Computed values

r2SCAN meta-GGA run on Na5LiB6O12 [C2], temperature: 1200, phases: crystal finished: AIMD crystal volume at 1200 K = 8.84 A^3/atom